{"compound": "HfZr2C3", "space_group": "P-3m1", "method": "r²SCAN", "states at Fermi level with spin-orbit coupling [per eV per atom]": 0.13, "cohesive energy with spin-orbit coupling [eV/atom]": 7.70}